Calculated properties

In2IF2 in I4/mmm by r2SCAN+rVV10 -> volume of the conventional unit cell (Z = 2) 213.8 Å³
Tl8B2Se6BrCl in P1 by DFT (r2SCAN) -> volume of the conventional unit cell 536.6 Å³, number of formula units Z 1
Si5C3 in P-4m2 by TPSS -> volume of the conventional unit cell (Z = 1) 107.2 Å³, volume per atom 13.40 Å³
Ba2AsP7 in P1 by TM -> volume of the conventional unit cell 251.1 Å³, number of formula units Z 1
Ru2Ir3Ag in P4/mmm by hybrid DFT (HSE06) -> volume of the conventional unit cell (6 atoms) 85.64 Å³, volume per atom 14.27 Å³
GaBSb2 in P-4m2 by DFT-PBE -> volume of the conventional unit cell 95.05 Å³, number of atoms in the cell 4
KNaMnF5 in C2/m by PBE+U -> volume of the conventional unit cell (Z = 4) 497.3 Å³, volume per atom 15.54 Å³
AlBN2 in P-6m2 by optB88-vdW -> volume of the conventional unit cell (Z = 1) 45.53 Å³
Ba2ZrTiO6 in Fm-3m by DFT-PBE -> volume of the conventional unit cell 567.8 Å³, number of formula units Z 4
NbSn2S6 in C2/m by r2SCAN+D3(BJ) -> volume of the conventional unit cell 399.3 Å³, number of formula units Z 2, volume per atom 22.19 Å³
Ga4P3As in P3m1 by DFT-PBEsol -> volume of the conventional unit cell 165.6 Å³, number of atoms in the cell 8
TiBr4 in Pa-3 by hybrid DFT (HSE06) -> volume of the conventional unit cell 1895 Å³, number of formula units Z 8
AuSbS2 in Pm by rVV10 (remark: doubtful: it relaxed to a cell whose proportions differ from the given one's by over 8%) -> volume of the conventional unit cell 108.4 Å³, number of formula units Z 1
Mo4Se6TeS in P1 by rVV10 -> volume of the conventional unit cell (12 atoms) 268.0 Å³
Na2SrCoO4 in I-4 by hybrid DFT (HSE06) -> volume of the conventional unit cell 216.3 Å³, number of formula units Z 2
LaFBr2 in R3m by SevenNet-0+D3(BJ) (machine-learned potential) -> volume of the conventional unit cell (hexagonal axes) 316.1 Å³, number of formula units Z 3